Simulation summary

Q: What does AM05 give for bcc iron?
A: The unit cell volume (2 atoms) is 21.52 Å³.

Q: What does r2SCAN+rVV10 give for Ag₃SbTe₃ (#62)?
A: The conventional cell volume is 798.6 Å³ and the number of formula units Z is 4.

Q: What does PBE+D3(BJ) give for ZrSn₃Se₆Te₂ (#6)?
A: The conventional cell volume (12 atoms) is 322.4 Å³.

Q: What does LAK give for thio-LISICON Li₄GeS₄?
A: The volume of the unit cell is 685.1 Å³ and the number of atoms in the cell is 36.

Q: What does r2SCAN+rVV10 give for Rb4SnSiSe6 (P1)?
A: The cell volume V is 411.0 Å³, the number of formula units Z is 1 and the volume per atom is 34.25 Å³.

Task: estimate the r²SCAN result for WNbB (#63).
Answer: cell volume V 154.9 Å³, number of atoms in the cell 12 and volume per atom 12.91 Å³

Task: estimate the PBEsol result for TiAlPbLaO₆ (#131).
Answer: cell volume V (20 atoms) 228.1 Å³ and volume per atom 11.41 Å³

Q: What does r²SCAN give for Ta3Mo3ReOs (Ia-3)?
A: The unit cell volume is 1041 Å³ and the number of formula units Z is 8.

Task: estimate the r²SCAN result for Tl7InTe4 (P3m1).
Answer: unit-cell volume (12 atoms) 428.2 Å³

Task: estimate the PBE+U result for MnPb₂O₃F (#129).
Answer: cell volume (14 atoms) 209.4 Å³

Task: estimate the r²SCAN result for Mn₂SrSi₂ (#139).
Answer: cell volume (10 atoms) 190.3 Å³ and volume per atom 19.03 Å³

Q: What does r²SCAN give for IrCu₆O₈ (#2)?
A: The unit cell volume (15 atoms) is 162.3 Å³.

Q: What does r²SCAN give for SnZrSrBaO₆ (#82)?
A: The conventional cell volume is 281.9 Å³, the number of formula units Z is 2 and the volume per atom is 14.09 Å³.

Task: estimate the rev-vdW-DF2 result for NbZr₂HfS₈ (#12).
Answer: unit cell volume (Z = 2) 510.7 Å³ and volume per atom 21.28 Å³

Task: estimate the PBEsol result for RuLa₂Ba (#59).
Answer: cell volume (8 atoms) 286.7 Å³ and volume per atom 35.84 Å³

Q: What does r²SCAN give for Al₂Cu₄Zr₃ (#12)?
A: The conventional cell volume is 296.1 Å³ and the number of formula units Z is 2.

Q: What does r2SCAN+rVV10 give for Ce3Au2Bi2Sb (P63/mmc)?
A: The unit cell volume (16 atoms) is 464.3 Å³.

Q: What does PBEsol give for Zn₂CdS₃ (#156)?
A: The cell volume V is 252.3 Å³ and the number of atoms in the cell is 12.

Task: estimate the PET-MAD-S 1.6 (machine-learned potential) result for Y₆Sb₅S (#12).
Answer: cell volume (24 atoms) 681.7 Å³

Q: What does HSE06 give for VTiCN (#99)?
A: The unit cell volume (8 atoms) is 72.81 Å³ and the volume per atom is 9.101 Å³.

Task: estimate the PBE result for 4H-zinc sulfide (#186).
Answer: volume of the unit cell 161.3 Å³, number of formula units Z 4 and volume per atom 20.16 Å³

Q: What does r2SCAN+U give for NiMgF₄ (#65)?
A: The conventional cell volume (Z = 2) is 132.1 Å³.

Task: estimate the PBE result for In₃Pd₂ (#164).
Answer: volume of the unit cell (5 atoms) 105.3 Å³

Q: What does rev-vdW-DF2 give for germanium ditelluride (GeTe₂) (#164)?
A: The cell volume V is 83.34 Å³, the number of formula units Z is 1 and the volume per atom is 27.78 Å³.

Q: What does r²SCAN give for BaZnOS (Cmcm)?
A: The volume of the unit cell is 312.6 Å³ and the number of atoms in the cell is 16.

Q: What does OFR2 give for Zr₂Hf₂CN₃ (#164)?
A: The unit cell volume (Z = 1) is 95.37 Å³.

Task: estimate the HSE06 result for Ag₅Ca (#216).
Answer: volume of the conventional unit cell (24 atoms) 493.2 Å³

Q: What does r²SCAN give for AgCoSe2 (C2/m)?
A: The volume of the conventional unit cell is 160.5 Å³ and the number of formula units Z is 2.

Task: estimate the HSE06 result for Pb₅Sn₃ (#215).
Answer: volume of the conventional unit cell 313.9 Å³, number of formula units Z 1 and volume per atom 39.23 Å³

Task: estimate the r2SCAN+U+rVV10 result for CuAg₂Cl₆ (#14).
Answer: cell volume V 404.3 Å³, number of formula units Z 2 and volume per atom 22.46 Å³

Task: estimate the r²SCAN result for Ag2HgGeSe4 (I-4).
Answer: conventional cell volume (16 atoms) 426.3 Å³

Q: What does r2SCAN+U give for PbFeP2O7 (P21/c)?
A: The unit cell volume (44 atoms) is 577.7 Å³.